Computed values

C18H26N2O14S2 [P-1] was studied in r2SCAN+rVV10, where its principal component of the electric field gradient at the nitrogen site equals -2.85 ×10²¹ V/m², its EFG asymmetry parameter η at the N site equals 0.70, its modulus of the nitrogen nuclear quadrupole coupling e²Qq/h equals 1.41 MHz, its frequency of the uppermost N NQR line equals 1.30 MHz, its principal component of the electric field gradient at the sulfur site equals 2.65 ×10²¹ V/m² and its EFG asymmetry parameter η at the S site equals 0.52.
The (101) facet of YPd<sub>5</sub>Ga<sub>2</sub> [I4/mmm] (outermost layer Pd, subsurface Pd and Ga) was studied in r2SCAN, where its electron work function equals 4.4 eV.
RaAgO<sub>2</sub> [P4/mmm] was studied in r2SCAN, where its λ<sub>dip</sub> (reflectance) equals 490 nm and its minimum reflectance of the dip equals 9 %.
Within r2SCAN, a Pt dopant on an Y site (site 2 of 4) in Ba<sub>3</sub>Y<sub>4</sub>O<sub>9</sub> [R3] (1 out of 8) is found to have a lattice parameter a of 6.135 Å, a lattice parameter c of 25.24 Å and an atomic volume change ΔΩ/Ω<sub>0</sub> of -0.436 %.